Simulation summary

crystal; symmetry; method; threshold energy for direct absorption of 1 per micrometer [eV]; theoretical excess of the optical onset over the energy gap [eV]; threshold energy for direct absorption of 10 per micrometer [eV]; optical absorption coefficient for vertical transitions at a wavelength of 589 nm [per μm]; ideal solar cell efficiency for a 0.5 μm thick absorber with direct absorption only [%]
Co₆OF₁₁; P1, no. 1; r2SCAN+U shifted to the HSE06 gap; 2.90; 0.15; 2.93; 0.00; 5.2
BeK₂O₂; P2₁/c, no. 14; r2SCAN shifted to the HSE06 gap; 5.07; 0.44; 6.72; 0.00; 0.0